DFT results

Ag$_{3}$Pd$_{2}$Ni$_{3}$ (space group C2) by PBEsol+DMFT → Sommerfeld coefficient 128.48 mJ/(mol K²)
CuNd2O4 (space group I4/mmm, tetragonal) by PBEsol+DMFT → Sommerfeld coefficient 2.982 mJ/(mol K²)
Ni$_{7}$Hf (space group P$\bar{6}$m2) by PBEsol+DMFT → Sommerfeld coefficient 65.680 mJ/(mol K²)
Al$_{3}$PtCo$_{2}$, (110)-oriented film, about 8 Å thick (on the ordered crystal's own axes), with Si for the outermost Al by PBEsol+DMFT → Sommerfeld coefficient 18.180 mJ/(mol K²)
Pd (space group Fm-3m), -0.8% biaxial strain in the (110) plane by PBEsol+DMFT → Sommerfeld coefficient 6.592 mJ/(mol K²) [measured: unstrained Pd (Fm-3m): Sommerfeld coefficient = 9.57 mJ/(mol K²) (calorimetric, 99.999% pure, fit below 5 K)]
Pt$_{3}$PdSe$_{8}$ (space group R$\bar{3}$), +0.8% biaxial strain in the (0001) plane by PBEsol+DMFT → Sommerfeld coefficient 14.56 mJ/(mol K²)
Sn$_{3}$NiRh$_{2}$La$_{3}$ (space group P$\bar{6}$2m) by PBEsol+DMFT → Sommerfeld coefficient 15.210 mJ/(mol K²)
CdNb$_{2}$Cl$_{6}$ (space group C2/m) by PBEsol+DMFT → Sommerfeld coefficient 6.021 mJ/(mol K²)
NbTe$_{3}$ (space group P2$_{1}$/m) by PBEsol+DMFT → Sommerfeld coefficient 4.004 mJ/(mol K²)
RhIr$_{2}$Cr (100) (space group I4/mmm), 3.8 Å film by PBEsol+DMFT → Sommerfeld coefficient 16.808 mJ/(mol K²)
In$_{8}$Co (10$\bar{1}$0) (space group P$\bar{6}$2m), 6.7 Å film by PBEsol+DMFT → Sommerfeld coefficient 17.919 mJ/(mol K²)
Co$_{4}$IrZr (space group F$\bar{4}$3m), +1.5% uniaxial strain along [001], other dimensions held by PBEsol+DMFT → Sommerfeld coefficient 97.26 mJ/(mol K²)
CuTiP2 (space group P4/nmm) by PBEsol+DMFT → Sommerfeld coefficient 4.004 mJ/(mol K²)
Sn$_{4}$Rh (space group P3$_{1}$21), -1% biaxial strain in the (11-20) plane by PBEsol+DMFT → Sommerfeld coefficient 4.210 mJ/(mol K²)
GaCo$_{8}$ (space group I4/mmm) by PBEsol+DMFT → Sommerfeld coefficient 148.95 mJ/(mol K²)
AuCo$_{2}$Hf (space group P4/mmm) by PBEsol+DMFT → Sommerfeld coefficient 25.292 mJ/(mol K²)